r²SCAN run on La3Ni2Cu3 (Cmcm), interstitial Cu finished: binding energy of one added Cu atom = -0.58 eV, volume that one added Cu atom takes up = 13.4 Å³, change of the cell's net moment with one Cu atom added = 0.00 μB